Calculated properties

Within HSE06, Mn2CoIn in F-43m (remark: not the ground state) is found to have a total magnetic moment of 9.89 μB per formula unit. Within r2SCAN, CaSn2Sb2Te in P4/nmm is found to have a total magnetic moment of 0.00 μB per formula unit. Si3N4 in P-43m was studied in r2SCAN, where its total magnetic moment equals 0.00 μB per formula unit. Within PBE, V3Co in Pm-3n is found to have a total magnetic moment of 0.00 μB per formula unit. Within r2SCAN, FeCaLiSb2 in P21/c, No. 14 is found to have a total magnetic moment of 0.00 μB per formula unit. Within r2SCAN, NiV2Ti2 in I4/mmm, No. 139 is found to have a total magnetic moment of 0.00 μB per formula unit. Ba3SiS5 in Pnma, No. 62 was studied in r2SCAN, where its total magnetic moment equals 0.00 μB per formula unit. Within PBE, MnFe4Co3 in Pm (remark: another spin order may be lower) is found to have a total magnetic moment of 17.39 μB per formula unit. Within HSEsol, CuNiV2O7 in Cc (remark: another spin order may be lower) is found to have a total magnetic moment of 3.00 μB per formula unit. orthorhombic germanium(II) sulfide in Pnma, No. 62 was studied in HSE06+D3, where its total magnetic moment equals 0.00 μB per formula unit. Within revPBE+D3, skutterudite Os4CeP12 is found to have a total magnetic moment of 0.00 μB per formula unit. Ba3LaIr2O9 in P63/mmc was studied in r2SCAN (remark: the magnetic order is undecided), where its total magnetic moment equals 0.98 μB per formula unit.